Calculated properties

Ti-Ni compound TiNi3 in Pmmn, #59 by hybrid DFT (HSE06) (remark: doubtful: it includes the strain energy of another functional's geometry) → total energy with respect to the P63/mmc structure 68.02 meV atom⁻¹